Calculated properties

r²SCAN+U run on PrCu3Fe4O12 (space group Im-3) (remark: 4f levels left out) finished: energy above the hull (EAH) = 0.0 meV/atom, density = 6.09 g cm⁻³, total moment (4f moments not included) = 0.00 μB per formula unit
r²SCAN+U run on tetragonal NbCeO4 finished: energy above the hull (EAH) = 0.0 meV/atom, density = 5.94 g cm⁻³
r2SCAN meta-GGA run on cubic AlEuF6 (space group Fm-3m, no. 225) finished: energy above the hull (EAH) = 62 meV/atom, cohesion energy = 5.25 eV per atom, density = 3.70 g cm⁻³
r²SCAN+rVV10 run on monoclinic GaAcBaS4 (space group P2_1/m, no. 11) finished: energy above the hull (EAH) = 0.0 meV/atom, cohesion energy = 5.05 eV per atom, density = 5.04 g cm⁻³, formation energy with SOC = -1.988 eV per atom
r²SCAN+rVV10 run on rhombohedral InPrK2I6 (space group R3, no. 146) (remark: 4f levels left out) finished: energy above the hull (EAH) = 72 meV/atom, density = 3.89 g cm⁻³, formation energy with SOC = -1.378 eV per atom
r2SCAN meta-GGA run on monoclinic Cu2AmO10P2 (space group C2/m, no. 12) finished: energy above the hull (EAH) = 32 meV/atom, cohesion energy = 4.96 eV per atom, density = 5.02 g cm⁻³, formation energy with SOC = -1.985 eV per atom
r²SCAN+rVV10 run on monoclinic Ba2SiTe5 (space group Cm, no. 8) finished: energy above the hull (EAH) = 79 meV/atom, cohesion energy = 3.78 eV per atom, density = 5.07 g cm⁻³, formation energy with SOC = -1.051 eV per atom
r2SCAN meta-GGA run on monoclinic InCuF5 (space group C2/c, no. 15) finished: energy above the hull (EAH) = 33 meV/atom, cohesion energy = 3.88 eV per atom, density = 4.86 g cm⁻³
r2SCAN meta-GGA run on monoclinic MoY2O6 finished: energy above the hull (EAH) = 0.0 meV/atom, cohesion energy = 6.64 eV per atom, density = 5.35 g cm⁻³
r²SCAN+rVV10 run on monoclinic TmDy2Cs3Se6 (space group C2/m, no. 12) (remark: 4f levels left out) finished: energy above the hull (EAH) = 2 meV/atom, density = 6.01 g cm⁻³
r²SCAN+rVV10 run on C6H4ClN3 (space group Fdd2) finished: energy above the hull (EAH) = 465 meV/atom, cohesion energy = 4.94 eV per atom, density = 1.64 g cm⁻³
r2SCAN meta-GGA run on tetragonal ScYO2S (space group P4mm, no. 99) finished: energy above the hull (EAH) = 38 meV/atom, cohesion energy = 6.75 eV per atom, density = 3.86 g cm⁻³
r²SCAN+rVV10 run on rhombohedral BiYTe3 (space group R3m, no. 160) finished: energy above the hull (EAH) = 26 meV/atom, cohesion energy = 3.83 eV per atom, density = 6.55 g cm⁻³, formation energy with SOC = -0.911 eV per atom [lab value: BiYTe3 (Bi2Te2S type, R-3m): density = 6.7 g/cm³ (X-ray density)]
r²SCAN+rVV10 run on OsTc2O8 (space group P-3m1) finished: energy above the hull (EAH) = 92 meV/atom, cohesion energy = 5.37 eV per atom, density = 5.51 g cm⁻³, formation energy with SOC = -1.316 eV per atom
r2SCAN meta-GGA run on ScPaTi2O8 (space group I-4) finished: energy above the hull (EAH) = 39 meV/atom, cohesion energy = 7.12 eV per atom, density = 6.14 g cm⁻³, formation energy with SOC = -3.584 eV per atom
r²SCAN+rVV10 run on monoclinic SnIn3I5 (space group C2/c, no. 15) finished: energy above the hull (EAH) = 8 meV/atom, cohesion energy = 2.59 eV per atom, density = 5.42 g cm⁻³, formation energy with SOC = -0.496 eV per atom